When SrCaSi3 (space group Cmcm) is calculated with DFT-r2SCAN, the spectral extent of optical hyperbolicity is 0.00 eV and the average interband dielectric loss factor ε″ over the 800–2500 nm band is 25.
When Si2Te3 (space group Cm) (temperature: 600, bands: hse06, carriers: electrons, doping: 19) is calculated with r²SCAN's bands fitted to HSE06's (with spin-orbit coupling), the input bandgap (HSE06+SOC) is 2.37 eV.
We ran DFT-r2SCAN on Ca2IrAgC (space group P4/mmm) and found that its position of the reflectivity dip is 600 nm and its reflectance at the dip is 34 %.
When C8H11N7O5 (space group P-1) is calculated with r²SCAN+rVV10 shifted to the HSE06 gap, the refractive index at 589 nm in a direction 22° from the a axis is 1.50, the refractive index at 589 nm for light polarized along c is 1.90 and the index of refraction at 40° to the b-axis for a wavelength of 589 nm is 1.96.
When Co13Pt3 (space group P-6m2) is calculated with DFT-r2SCAN, the mass density is 11.9 g/cm³.
When CaSc2Au3 (space group P4/mmm) is calculated with SCAN+rVV10, the calculated E_gap is 0.00 eV.
We ran DFT-PBEsol on Ga5Al3P8 (space group Pmm2) and found that its unit-cell edge length a is 3.855 Å, its unit-cell edge length b is 15.42 Å and its unit cell dimension c is 5.450 Å.
We ran DFT-r2SCAN on MgRh2Zn2 (space group P4/mbm) and found that its CIELAB lightness is 80, its CIE a* is -1, its b* value is 5 and its chroma in the CIE L*a*b* colour space is 5.
When O on As's site in Zn2Sn2As3P (space group C2) (site 4c at 0.25 0.74 0.78) is calculated with r²SCAN+rVV10 with HSE06 band edges (remark: further charges may be stable), the emission FWHM at 300 K for electron capture in charge state +1 is 0.27 eV.
We ran DFT-r2SCAN on Mn7InN2 (space group P4/mmm) and found that its G is 71 GPa and its elastic modulus (E) is 174 GPa.
When Na3MoO3N (space group Pmn2_1) is calculated with r²SCAN shifted to the HSE06 gap, the real part of the refractive index for E ∥ a at 589 nm is 1.76, the refractive index n along [010] at λ = 589 nm is 1.76 and the refractive index at 589 nm for light polarized along c is 1.95.
We ran DFT-HSE06 on BaCaCrF7 (space group P21/c) and found that its calculated E_gap is 5.79 eV.
We ran PET-OMat-S (machine-learned potential) on LiAgTlAlS4 (space group I-4) and found that its atomic volume is 23.0 Å³/atom.
We ran DFT-r2SCAN on HoBe3As3 (space group R-3) and found that its m_e* (DOS) is 1.7 m0, its conduction-band effective DOS at 300 K is 5.5e+19 cm⁻³, its E_CB2 − E_CB1 is 0.45 eV, its effective mass (holes) is 0.28 m0, its valence-band density-of-states effective mass is 0.50 m0 and its effective density of states in the valence band at 300 K is 8.9e+18 cm⁻³.
When ZnPb2Se3 (space group P-3m1) is calculated with SevenNet-l3i5 (machine-learned potential), the lowest zone-center optical phonon frequency (negative if imaginary) is -53.94 cm⁻¹.
We ran r²SCAN+U+rVV10 on the (110) surface plane of NH4CoPO4·H2O (space group Pmn2_1) (H-terminated, with half a plane of H, O and O beneath) and found that its shift of the outer H atoms toward the vacuum, relative to the slab midplane is -0.27 Å.